First-principles data

* TiFeLa2O6 [P4/mmm, No. 123]: CHGNet 0.3.0 (machine-learned potential) unit cell volume (10 atoms) 123.9 Å³
* CdInBiTe [R3m]: DFT (LDA) unit cell volume (hexagonal axes) 414.5 Å³, number of atoms in the cell 12
* KAlSn2O6 [P4/mmm]: MACE-MPA-0 (machine-learned potential) unit cell volume 131.0 Å³, number of atoms in the cell 10
* Li3AuTe2 [Ibam]: r2SCAN+rVV10 unit cell volume (24 atoms) 574.1 Å³
* ordered Sc0.75In0.25N [R-3m, No. 166]: DFT-PBE unit cell volume (hexagonal axes, 24 atoms) 285.8 Å³
* CrSc2Rb3Te6 [C2/m, No. 12]: r2SCAN+rVV10 unit cell volume 783.1 Å³, number of formula units Z 2
* Ir6Zr2B [Fm-3m, No. 225]: DFT (r2SCAN) unit cell volume 525.6 Å³, number of atoms in the cell 36
* SnMgNa2Se4 [C2/c, No. 15]: r2SCAN+rVV10 unit cell volume (32 atoms) 738.2 Å³, volume per atom 23.07 Å³
* ZnTl2GeTe4 [I-42m, No. 121]: r2SCAN+rVV10 unit cell volume (16 atoms) 486.9 Å³
* Ni2TiHfGe2 [R3m, No. 160]: DFT (r2SCAN) unit cell volume (hexagonal axes) 281.3 Å³, number of formula units Z 3
* A15 AlMo3: revTPSS unit cell volume 119.9 Å³, number of formula units Z 2, volume per atom 14.99 Å³
* Cd2HgTe3 [Imm2, No. 44]: Stillinger-Weber (force field) unit cell volume (Z = 2) 406.7 Å³
* ZnBe2MgSe4 [P-42m, No. 111]: DFT-PBEsol unit cell volume 162.7 Å³, number of formula units Z 1
* HgPbTe2 [P3m1, No. 156]: PBE+D3 unit cell volume 163.8 Å³, number of atoms in the cell 4
* In2Li3 [R-3m, No. 166]: vdW-DF-C09 unit cell volume (hexagonal axes) 282.6 Å³, number of formula units Z 3
* VCs3O3Se [R3c, No. 161]: r2SCAN+rVV10 unit cell volume (hexagonal axes) 1347 Å³, number of formula units Z 6
* Mg2In3MnS8 [R-3m]: DFT (r2SCAN) unit cell volume (hexagonal axes, 42 atoms) 912.3 Å³
* NiCo3Ge2 [Pm, No. 6]: DFT-PBEsol unit cell volume 134.2 Å³, number of atoms in the cell 12
* CdMgCaAs2 [P3m1, No. 156]: DFT (r2SCAN) unit cell volume (5 atoms) 118.6 Å³
* TiW [P4/nmm]: DFT (LDA) unit cell volume (4 atoms) 61.83 Å³
* Bi2HgSrBa [P3m1, No. 156]: PET-OMAD-S (machine-learned potential) unit cell volume 180.7 Å³, number of atoms in the cell 5, volume per atom 36.14 Å³
* SnAlV6 [Pm-3, No. 200]: DFT (r2SCAN) unit cell volume (Z = 1) 114.8 Å³, volume per atom 14.35 Å³
* MoP [I41md, No. 109]: DFT (r2SCAN) unit cell volume 115.7 Å³, number of atoms in the cell 8
* cubic RuSrO3 [Pm-3m, No. 221]: DFT-PBEsol unit cell volume 59.87 Å³, number of formula units Z 1, volume per atom 11.97 Å³